Task: estimate the PBEsol result for Pd2NiPt6Co3 in P-1, No. 2.
Answer: unit cell volume (12 atoms) 164.3 Å³

Task: estimate the SevenNet-l3i5 (machine-learned potential) result for TaNi5 in P4/mmm.
Answer: unit cell volume 73.86 Å³ and number of formula units Z 1

Q: What does PBEsol give for Mn6ZnGaN2 in Fm-3m?
A: The unit cell volume is 416.9 Å³, the number of atoms in the cell is 40 and the volume per atom is 10.42 Å³.

Q: What does MACE-MPA-0 (machine-learned potential) give for FeAu2Zn in Fm-3m?
A: The unit cell volume is 250.7 Å³ and the number of atoms in the cell is 16.